Simulation summary

AgMg₂GeTe₄ (I-42m)
functional: r2SCAN+rVV10
energy above the hull (EAH): 96 meV atom⁻¹
cohesive energy of the solid: 3.07 eV atom⁻¹
D(EF): 0.50 per eV per atom
unrenormalised electronic heat capacity coefficient: 9.52 mJ/(mol K²)
density ρ: 4.68 g/cm3
ΔEf with SOC: -0.450 eV atom⁻¹

Ac₄AuI₅ (C2/m)
functional: r2SCAN+rVV10
energy above the hull (EAH): 24 meV atom⁻¹
cohesive energy of the solid: 4.04 eV atom⁻¹
D(EF): 0.38 per eV per atom
unrenormalised electronic heat capacity coefficient: 8.9 mJ/(mol K²)
density ρ: 6.82 g/cm3
ΔEf with SOC: -1.395 eV atom⁻¹

ordered HgSe₀.₂₅S₀.₇₅ (Pmn2₁)
functional: r2SCAN+rVV10
vibrational entropy S_vib at T = 50 K: 28.2 J/(mol K)
vibrational entropy S_vib at T = 100 K: 48.2 J/(mol K)
vibrational entropy S_vib at T = 200 K: 76.2 J/(mol K)
vibrational entropy S_vib at T = 298 K: 94.6 J/(mol K)
vibrational entropy S_vib at T = 600 K: 128.6 J/(mol K)
vibrational entropy S_vib at T = 1000 K: 153.8 J/(mol K)

CaMgCo₄ (F-43m), uniaxially strained by +1.5% along [001]
functional: PBEsol+DMFT
γ: 126.24 mJ/(mol K²)

zinc hexafluorogermanate (ZnGeF6) (R-3)
functional: r2SCAN
vibrational entropy S_vib at T = 50 K: 12.0 J/(mol K)
vibrational entropy S_vib at T = 100 K: 45.6 J/(mol K)
vibrational entropy S_vib at T = 200 K: 116.8 J/(mol K)
vibrational entropy S_vib at T = 298 K: 176.0 J/(mol K)
vibrational entropy S_vib at T = 600 K: 299.2 J/(mol K)
vibrational entropy S_vib at T = 1000 K: 397.6 J/(mol K)

Ag₂NiAlTe₄ (C2)
functional: PBEsol+DMFT
γ: 14.880 mJ/(mol K²)

Ba₂AgBi₃ (Pmm2)
functional: r2SCAN+rVV10
energy above the hull (EAH): 98 meV atom⁻¹
cohesive energy of the solid: 3.25 eV atom⁻¹
D(EF): 0.34 per eV per atom
unrenormalised electronic heat capacity coefficient: 4.80 mJ/(mol K²)
density ρ: 7.64 g/cm3
ΔEf with SOC: -0.703 eV atom⁻¹

A15 Nb3Pt (Pm-3n)
functional: PBEsol+DMFT
γ: 15.648 mJ/(mol K²)

PtAl with Zn on 1 of 12 Al sites
functional: r2SCAN
volume change on formation from the elements: -6.54 %
heat of formation: -1.06 eV/atom
energy relative to competing phases: 0.011 eV/atom

Ca₂ZnSn (Amm2)
functional: r2SCAN
energy above the hull (EAH): 98 meV atom⁻¹
cohesive energy of the solid: 2.74 eV atom⁻¹
D(EF): 0.49 per eV per atom
unrenormalised electronic heat capacity coefficient: 4.64 mJ/(mol K²)
density ρ: 3.83 g/cm3
ΔEf with SOC: -0.522 eV atom⁻¹

ZrTiAs (I4/mmm)
functional: PBEsol+DMFT
γ: 4.347 mJ/(mol K²)

LiBaIn (I4/mmm)
functional: r2SCAN
energy above the hull (EAH): 0.0 meV atom⁻¹
cohesive energy of the solid: 2.43 eV atom⁻¹
D(EF): 0.50 per eV per atom
unrenormalised electronic heat capacity coefficient: 3.54 mJ/(mol K²)
density ρ: 4.27 g/cm3

La2SnGe (P21/m)
functional: r2SCAN
energy above the hull (EAH): 23 meV atom⁻¹
cohesive energy of the solid: 4.66 eV atom⁻¹
D(EF): 0.72 per eV per atom
unrenormalised electronic heat capacity coefficient: 6.80 mJ/(mol K²)
density ρ: 6.56 g/cm3
ΔEf with SOC: -0.910 eV atom⁻¹

Fe3Si4 (C2/m), (010) surface, 3.6 Å film
functional: PBEsol+DMFT
γ: 157.99 mJ/(mol K²)

Ir6ZnGa5 (Immm)
functional: r2SCAN, harmonic
upper edge divided by lower edge of the lowest-frequency gap in the r2SCAN phonon spectrum (set to 1 without a gap): 1
r2SCAN zero-point vibrational energy: 28.8 meV atom⁻¹
phonon entropy at 298 K calculated with r2SCAN: 416 J/(mol K)

YSc4 (I4/mmm)
functional: r2SCAN
energy above the hull (EAH): 79 meV atom⁻¹
cohesive energy of the solid: 3.97 eV atom⁻¹
D(EF): 1.11 per eV per atom
unrenormalised electronic heat capacity coefficient: 13.05 mJ/(mol K²)
density ρ: 3.31 g/cm3

NaGdSe₂ (R-3m)
functional: r2SCAN+rVV10
vibrational entropy S_vib at T = 50 K: 18.0 J/(mol K)
vibrational entropy S_vib at T = 100 K: 57.6 J/(mol K)
vibrational entropy S_vib at T = 200 K: 116.4 J/(mol K)
vibrational entropy S_vib at T = 298 K: 154.4 J/(mol K)
vibrational entropy S_vib at T = 600 K: 222.8 J/(mol K)
vibrational entropy S_vib at T = 1000 K: 273.6 J/(mol K)

zirconia (ZrO2) (P4₂/nmc), under 10 GPa pressure
functional: PBEsol
absolute entropy at 298.15 K: 49.80 J/(mol K)
lab value: ZrO2 (phase not stated) at ambient pressure: standard entropy 12 cal/(mol K) (298 K)

10H-zinc sulfide (ZnS)
functional: r2SCAN
heat capacity Cv at 50 K: 11.6 J/(mol K)
heat capacity Cv at 100 K: 25.4 J/(mol K)
heat capacity Cv at 200 K: 40.0 J/(mol K)
heat capacity Cv at 298 K: 45.0 J/(mol K)
heat capacity Cv at 600 K: 48.6 J/(mol K)
heat capacity Cv at 1000 K: 49.4 J/(mol K)
lab value: ZnS (phase not stated): heat capacity 11 cal/(mol K)

Pd₈Te (I4/mmm)
functional: r2SCAN, harmonic
phonon entropy at 298 K calculated with r2SCAN: 355.5 J/(mol K)
r2SCAN maximum zone-center phonon frequency without the nonanalytic correction: 184 cm^-1
phonon ω_min (r2SCAN, negative if imaginary, else 0): 0 cm^-1
frequency of the lowest-lying optic mode at the Brillouin-zone centre (r²SCAN, imaginary taken as negative): 63 cm^-1
mean phonon wavenumber at the r²SCAN level: 128 cm^-1
r2SCAN zero-point vibrational energy: 23.7 meV atom⁻¹

HoTl₃ (Pm-3m)
functional: r2SCAN
remark: 4f levels left out
energy above the hull (EAH): 0.0 meV atom⁻¹
D(EF): 0.47 per eV per atom
unrenormalised electronic heat capacity coefficient: 4.40 mJ/(mol K²)
density ρ: 12.37 g/cm3
ΔEf with SOC: -0.309 eV atom⁻¹

amorphous Ge₂₂In₁₄S₅₈Se₆
functional: r2SCAN+rVV10
remark: a learned potential made the glass
lattice vibrational entropy at 300 K: 3.92 k_B per atom
zero-point energy per atom: 38.7 meV atom⁻¹

Ca2Pd7Al12 (P-6)
functional: r2SCAN
energy above the hull (EAH): 27 meV atom⁻¹
cohesive energy of the solid: 4.37 eV atom⁻¹
D(EF): 0.34 per eV per atom
unrenormalised electronic heat capacity coefficient: 16.8 mJ/(mol K²)
density ρ: 5.40 g/cm3

Ce2HfNbN5 (Cmc21)
functional: r2SCAN
energy above the hull (EAH): 37 meV atom⁻¹
cohesive energy of the solid: 6.60 eV atom⁻¹
D(EF): 0.18 per eV per atom
unrenormalised electronic heat capacity coefficient: 3.87 mJ/(mol K²)
density ρ: 8.32 g/cm3
ΔEf with SOC: -1.637 eV atom⁻¹